Simulation summary

| Crystal | Space group | Method | Result |
|---|---|---|---|
| VTa2N3 | P-6, no. 174 | PBEsol | unit cell volume (6 atoms) 63.12 Å³ |
| IrLaGe3 | I4mm, no. 107 | r2SCAN+rVV10 | unit cell volume 198.8 Å³; number of formula units Z 2 |
| Cs2SiAs2 | Ibam, no. 72 | HSE06 | cell volume V (20 atoms) 728.7 Å³ |
| AuCu3-type Sn3La | - | PET-MAD-S 1.6 (machine-learned potential) | unit cell volume (4 atoms) 108.7 Å³; volume per atom 27.16 Å³ |